First-principles data

hexagonal intermetallic Sc$_{3}$Rh$_{2}$PdGa$_{3}$ (P$\bar{6}$2m, No. 189) | PET-OMat-S (machine-learned potential) | mean atomic volume: 17 Å³ per atom
Au5SbS4 (P-1) | r²SCAN+rVV10 | mean atomic volume: 26 Å³ per atom
Rb2PtCd (Cmcm) | r²SCAN | mean atomic volume: 34 Å³ per atom
trigonal AlB$_{2}$N$_{3}$ (P3m1, No. 156), +1% equibiaxial strain in (11$\bar{2}$0) | GGA-PBEsol | mean atomic volume: 7 Å³ per atom
tetragonal UPAs (P4/nmm, No. 129) | r²SCAN (remark: doubtful) | mean atomic volume: 21 Å³ per atom
rhombohedral mercury cadmium telluride HgCd$_{4}$Te$_{5}$ (R3m, No. 160) | r²SCANh | mean atomic volume: 35 Å³ per atom
monoclinic magnesium manganese chromium oxide MgMn$_{3}$CrO$_{8}$ (Cm, No. 8) | r²SCAN+U | mean atomic volume: 11 Å³ per atom
monoclinic thallium indium bromide TlIn$_{2}$Br$_{3}$ (P2$_{1}$/m, No. 11) | r²SCAN+rVV10 | mean atomic volume: 32 Å³ per atom